Simulation summary

r2SCAN+U run on Fr2MnF5 in P4/mmm finished: electron density of states mass = 8.5 m_e, effective density of conduction states at 300 K = 6.2e+20 per cm³, distance to the next conduction band of its spin = 1.92 eV, hole mass = 3.1 m_e, hole density of states mass = 8.1 m_e, effective density of valence states at 300 K = 5.8e+20 per cm³
r²SCAN run on monoclinic Ba3Zn2As4 in #12, in the Ba3Zn2P4 lattice finished: lowest optical phonon at the zone centre (negative if imaginary) = 62.79 cm⁻¹
the study of adsorption in HSE06+D4 (starting from r2SCAN's structures) run on Ti2NbC2 in C2/c, (10-1) surface finished: adsorption energy of Cl by HSE06+D4 = -2.97 eV
r²SCAN run on Ba12MgZn5 in Immm finished: field gradient Vzz (Mg) = 0.91 ×10²¹ V/m², field gradient's asymmetry (Mg) = 0.32, quadrupole coupling size (Mg) = 4.36 MHz, highest NQR line (Mg) = 1.28 MHz